When Al4PAsSb2 in P-4m2 is calculated with HSE06, the energy of formation is -0.43 eV per atom.

We ran r2SCAN on ZrAuZnGa in Pmmm and found that its mean interband ε2 from 800 to 2500 nm is 26.